DFT results

According to r2SCAN, In4AlGaP4Sb2 (P1) (remark: without LO-TO splitting) has a highest phonon wavenumber at q = 0 (without LO–TO splitting) of 412 cm⁻¹.
At the HSE06 level, ZnRh2In (Fm-3m) shows a lowest q = 0 optical phonon frequency ν_opt (minus sign if imaginary) of 177.7 cm⁻¹.